| Compound | Space group | Functional | Result |
|---|---|---|---|
| tetragonal CeUCu2As2O2 | P4mm, No. 99 | r²SCAN | unit cell volume (Z = 1) 128.6 Å³ |
| orthorhombic TlCdBr3 | Pnma, No. 62 | r²SCAN | conventional cell volume 611.4 Å³; number of atoms in the cell 20 |
| tetragonal Sr2ZnN2 | I4/mmm, No. 139 | PBE+D4 | conventional cell volume 191.7 Å³; number of formula units Z 2; volume per atom 19.17 Å³ |
| hexagonal Y3Mg3Pd2Al | P-62m, No. 189 | r²SCAN | volume of the conventional unit cell 201.2 Å³; number of formula units Z 1 |
| monoclinic Mg2Pd5Ag3Au2 | Cm, No. 8 | WC | conventional cell volume (24 atoms) 380.5 Å³ |
| tetragonal In3Ga2P5 | I-4m2, No. 119 | GGA-PBE | unit cell volume 482.5 Å³; number of formula units Z 2 |
| tetragonal WTc2O7 | I-4m2, No. 119 | SCAN | cell volume (20 atoms) 254.0 Å³ |
| orthorhombic NaScTi2O6 | Pmn2_1, No. 31 | HSE | cell volume V 414.4 Å³; number of atoms in the cell 40 |
| XA-type Fe2CoSi | - | vdW-DF2 | volume of the conventional unit cell 186.9 Å³; number of atoms in the cell 16 |
| orthorhombic TiNb5NiPt | Pmm2, No. 25 | HSE | conventional cell volume 131.1 Å³; number of formula units Z 1; volume per atom 16.39 Å³ |
| monoclinic PdPtNi2SiGe | P2_1/m, No. 11 | r²SCAN | unit cell volume 157.2 Å³; number of formula units Z 2 |
| rhombohedral Rb2K2BeAs2 | R-3m, No. 166 | TM | cell volume V (hexagonal axes) 745.5 Å³; number of atoms in the cell 21 |